Computed values

According to r2SCAN, strontium bismuth tantalum oxide (Sr2BiTaO6) in P4/mmm has a unit cell volume of 151.9 Å³ and a number of formula units Z of 1.
At the LDA level, Mg2TiO4 in P4122 shows a unit cell volume of 291.0 Å³ and a number of atoms in the cell of 28.